First-principles data

## Pb8SeSTe6 (P-1)
r2SCAN results
unit cell volume: 528.8 Å³
number of atoms in the cell: 16

## ZrNbMnFe (F-43m)
r2SCAN results
conventional cell volume (Z = 4): 238.6 Å³

## strontium orthogermanate (Sr2GeO4) (Pna2_1)
HSE06 results
volume of the unit cell: 839.4 Å³
number of atoms in the cell: 56

## Zr3In3Al2 (P-62m)
r2SCAN+SOC results
unit cell volume (Z = 1): 167.7 Å³

## Ti2TaAl (Fm-3m)
MS-B86bl results
unit cell volume: 267.9 Å³
number of formula units Z: 4

## HgZnTe2 (P3m1)
PBEsol results
unit cell volume: 249.8 Å³
number of atoms in the cell: 8

## Lu5Ge3 (P63/mcm)
PBE results
unit-cell volume (Z = 2): 370.7 Å³

## ScPd (Cmmm)
LDA results
volume of the unit cell (4 atoms): 67.38 Å³

## YGa3As4 (Pmm2)
PET-MAD-S 1.6 (machine-learned potential) results
cell volume V: 204.2 Å³
number of atoms in the cell: 8
volume per atom: 25.53 Å³

## CuTeSeBr (P2_1/c)
r2SCAN+rVV10 results
cell volume: 426.1 Å³
number of formula units Z: 4

## Mg2TiSiO6 (R3)
rigid-ion Morse (force field) results
cell volume V (hexagonal axes): 287.4 Å³
number of atoms in the cell: 30

## Sn3Ge2Si (I-4m2)
r2SCAN results
unit-cell volume (Z = 2): 338.7 Å³
volume per atom: 28.23 Å³